Calculated properties

| formula | symmetry | system | functional | remark | result |
|---|---|---|---|---|---|
| WO3 | Pm-3m | holes | r2SCAN + SOC | The undoped crystal's own electrons and holes change the coefficient by 10 μV/K or more up to 10¹⁸ per cm³ at 600 K and up to 10²⁰ at 900 K, and the second set's often at heavier doping and lower temperature too. Those values, of which some even have their sign reversed, hang on the gap, and on giving electrons and holes the same relaxation time. r2SCAN usually makes a gap too narrow. HSE06 gives these bands a gap of 1.51 eV | Seebeck coefficient at 300 K and a carrier concentration of 1e+18 cm⁻³ 765 uV/K; Seebeck coefficient at 300 K and a carrier concentration of 1e+19 cm⁻³ 567 uV/K; Seebeck coefficient at 300 K and a carrier concentration of 1e+20 cm⁻³ 369 uV/K; Seebeck coefficient at 300 K and a carrier concentration of 1e+21 cm⁻³ 173 uV/K |
| Au₄Mg₂S₇Se | P1, No. 1 | - | DFT-HSE06 | - | ΔE_f -0.4 eV atom⁻¹ |
| Al2(N3)3N | R-3m | - | DD-r2SCANH | - | theoretical electronic band gap 5.7 eV |
| Li₃Bi₂PuS₆ (lithium bismuth plutonium sulfide) | C2/m, No. 12 | - | r2SCAN shifted to the HSE06 gap | - | theoretical E_onset − E_g 0.97 eV; photon energy hν at the 10 per micron onset of direct absorption 4.12 eV; coefficient of direct absorption for 589 nm light 0.00 per μm; maximum theoretical PV efficiency for a 0.5-micrometer-thick absorber (direct absorption only) 2.8 % |